Q: What does r2SCAN+rVV10 give for SrMnGe in P4/nmm, #129?
A: The bulk modulus is 49 GPa.

Task: estimate the r2SCAN + spin-orbit coupling result for BaCuVS3 in Cmcm.
Answer: orbital moments (spins along b, Cu) 0.003 μB, orbital moments (spins along b, V) -0.032 μB, orbital moments (spins along c, Cu) 0.007 μB and orbital moments (spins along c, V) -0.036 μB

Q: What does r2SCAN+rVV10+SOC give for Cs2PbF2Cl2 in I4/mmm, #139?
A: The volume is 28.9 Å³ per atom.

Task: estimate the r2SCAN result for Ti4NiPd in Cmmm.
Answer: density of states within about 0.2 eV of the Fermi level 0.634 states/eV per atom

Task: estimate the r2SCAN result for Ga4Al3P6As in R3m, #160 ((10-10) in-plane biaxial strain of +0.5%) (remark: doubtful).
Answer: electron effective mass 0.38 electron masses

Task: estimate the r2SCAN result for BaH2SiP4O14 in P-1, #2.
Answer: elastic constant (C11) 149 GPa, elastic constant (C12) 22.3 GPa, elastic constant (C13) 26.6 GPa, elastic constant (C22) 170 GPa, elastic constant (C23) 43.4 GPa and elastic constant (C33) 80.6 GPa

Task: estimate the r2SCAN result for Sr2Al3Ge4 in Cmce, #64.
Answer: interband ε2 (3 eV) 19 and interband ε2 (5 eV) 6.7

Task: estimate the r2SCAN+rVV10 result for C2/c YNbO4(010) on P42/mnm MgF2(100).
Answer: work of separation 1.34 J/m², shortest distance across 2.10 Å and interface dipole -0.993 eV

Task: estimate the r2SCAN result for 27R-silicon carbide.
Answer: highest phonon frequency 978 cm-1, highest longitudinal phonon frequency at gamma 978 cm-1, mean phonon frequency 602 cm-1, Debye temperature of the mean phonon frequency 1155 K, widest phonon gap 109 cm-1 and zero point energy 112.0 meV/atom
As measured, SiC (3C, F-43m) has a zone-centre LO phonon of 971 cm⁻¹ (single crystal, 298 K, Raman) and a Debye temperature of 1200 K (300 K).

Q: What does r2SCAN give for a (010)-oriented surface of ordered Hf0.2Zr0.4Ti0.4N in Immm, #71 (8.9-Å-thick slab)?
A: The work function is 2.24 eV.

Task: estimate the r2SCAN+SOC result for HfTiVInC in Pmmm.
Answer: calculated band gap 0.00 eV

Task: estimate the r2SCAN result for a (10-10)-oriented surface of Cs4CI3 in R-3m, #166.
Answer: surface energy 0.14 J/m²

Q: What does HSE06 give for ordered Cd0.25Zn0.75Se in R3m, #160 (+2.4% biaxial (11-20) strain at constant perpendicular cell length)?
A: The lowest optical phonon at the zone centre (negative if imaginary) is 37.66 cm⁻¹.

Task: estimate the r2SCAN result for PdPtCuSb in F-43m, #216.
Answer: permittivity at 633 nm (ε1) 3.7 and permittivity at 633 nm (ε2) 12

Task: estimate the r2SCAN result for Si as a dilute alloying solute in YCu2 in Imma, #74 (remark: it replaces Cu; with a chemical potential of -0.25 eV for the replaced atom).
Answer: heat of solution from its element -1.45 eV

Q: What does r2SCAN+rVV10 give for C12H19Cl3O2 in P21?
A: The gap slope with pressure is -66.7 meV/GPa, the calculated gap slope with log volume is 0.63 eV, the calculated least direct gap slope with log volume is 0.51 eV and the hydrostatic bulk modulus is 9.5 GPa.

Task: estimate the r2SCAN+U result for KWO(P2O7) in P21/c, #14.
Answer: field gradient Vzz (K) 2.08 ×10²¹ V/m², field gradient's asymmetry (K) 0.15, quadrupole coupling size (K) 3.03 MHz, highest NQR line (K) 1.52 MHz, field gradient Vzz (W) -3.85 ×10²¹ V/m² and field gradient's asymmetry (W) 0.26

Task: estimate the r2SCAN+U result for lanthanum nickel manganite in P21/c, #14 (remark: without LO-TO splitting).
Answer: highest zone-center phonon 658 cm⁻¹

Task: estimate the r2SCAN result for CoRh3 in Imm2, #44.
Answer: interband ε2 (0.5 eV) 161, interband ε2 (0.75 eV) 80, interband ε2 (1 eV) 63, interband ε2 (1.25 eV) 63, interband ε2 (1.5 eV) 54 and interband ε2 (2 eV) 37

Task: estimate the r2SCAN result for SrPb2PuO6 in C2/m, #12.
Answer: sizes of spin moments (with spin-orbit coupling, Pu) 1.68 μB and net spin moment (with spin-orbit coupling) 1.87 μB per formula unit

Q: What does r2SCAN give for L10 PdAg?
A: The magnetic moment is 0.00 μB per atom.

Q: What does r2SCAN give for Li2CdSiO4 in Pmn21, #31 (evaluated at temperature T = 600 K)?
A: The frequency below which heat is carried (50%) is 55 cm-1 and the frequency below which heat is carried (90%) is 203 cm-1.

Task: estimate the HSE06 result for neutral interstitial Cu (Cu_{i}) in Ga2Al4P3Sb3 in Pm, #6 (vs. pure elements, 48 atoms/cell) (remark: doubtful: it includes the strain energy of another functional's geometry).
Answer: formation energy 1.78 eV

Q: What does r2SCAN give for KH2PO3S in Cm, #8?
A: The percent change of axes for 1 percent of volume (a) is 0.38, the percent change of axes for 1 percent of volume (b) is 0.19 and the percent change of axes for 1 percent of volume (c) is 0.45.

Q: What does PBEsol give for copper(I) phosphide in P6322, #182?
A: The lowest optical phonon at the zone centre (negative if imaginary) is -86.67 cm⁻¹.

Task: estimate the r2SCAN result for Ni3CuSi6 in R-3m, #166.
Answer: shear modulus 77.4 GPa, Young's modulus 200 GPa, Poisson ratio 0.29, density 5.17 g/cm³, hydrostatic bulk modulus 158 GPa and universal anisotropy index 0.49

Task: estimate the PBEsol result for Ge5Si3 in Cm (-2% biaxial strain in the (010) plane).
Answer: volume 21.0 Å³ per atom

Q: What does r2SCAN give for YPdPt4Al2 in I4/mmm, #139?
A: The formation energy is -1.14 eV per atom.

Task: estimate the GW (G0W0 from HSE06) result for CuAu-ordered CuInS2 in P-4m2 (-0.8% biaxial strain in the (001) plane).
Answer: calculated smallest direct gap 1.028 eV and median energy of the optical transitions 5.666 eV
As measured, unstrained CuInS2 (chalcopyrite, I-42d) has a band gap of 1.55 eV.

Task: estimate the HSE06 result for K2CrCl5·H2O in Pnma.
Answer: sizes of the largest moments within atomic spheres (Cr) 2.53 μB

Task: estimate the r2SCAN with HSE06 band edges result for a Ca vacancy (VCa) in ordered Sr0.5Ca0.5O in I41/amd, #141.
Answer: emission width at 300 K (electron capture at charge -1) 0.57 eV

Q: What does r2SCAN+D3(BJ) give for HfZr3Se12 in Cm (+3% uniaxial strain along [010])?
A: The volume is 24.2 Å³ per atom.